Computed values

According to DFT-r2SCAN, Y6Rh5Au intermetallic [Cmmm, orthorhombic] has an ε2 at 0.5 eV excluding the intraband (Drude) term of 86, an ε2 at 0.75 eV excluding the intraband (Drude) term of 39, an ε2 at 1 eV excluding the intraband (Drude) term of 25, an ε2 at 1.25 eV excluding the intraband (Drude) term of 19, an ε2 at 1.5 eV excluding the intraband (Drude) term of 14 and an ε2 at 2 eV excluding the intraband (Drude) term of 8.7.
At the DFT-r2SCAN level, LaCu2 intermetallic [P6/mmm, hexagonal] shows an ε2 at 3 eV excluding the intraband (Drude) term of 9.4 and an ε2 at 5 eV excluding the intraband (Drude) term of 4.9.
According to r2SCAN+U, the copper tin oxide Cu3SnO4 [I-42m, tetragonal] has an ε2 at 3 eV excluding the intraband (Drude) term of 1.6 and an ε2 at 5 eV excluding the intraband (Drude) term of 2.7.
At the DFT-r2SCAN level, Ag5Al4 [I4/mmm] shows an ε2 at 0.5 eV excluding the intraband (Drude) term of 109, an ε2 at 0.75 eV excluding the intraband (Drude) term of 83, an ε2 at 1 eV excluding the intraband (Drude) term of 52, an ε2 at 1.25 eV excluding the intraband (Drude) term of 40, an ε2 at 1.5 eV excluding the intraband (Drude) term of 30 and an ε2 at 2 eV excluding the intraband (Drude) term of 16.